Simulation summary

PET-OMAD-S (machine-learned potential) gives Al2PAs (P3m1) (+2.4% biaxial strain parallel to (0001)) a softest optical mode frequency at q = 0 (negative if unstable) of 82.77 1/cm, a κ_l,avg (300 K) of 39.56 W/mK, a 300 K lattice thermal conductivity (LTC) transverse to the c axis of 44.08 W/mK, a lattice thermal conductivity parallel to c (300 K) of 30.52 W/mK and an average κ_L at 300 K (isotopically pure) of 39.56 W/mK.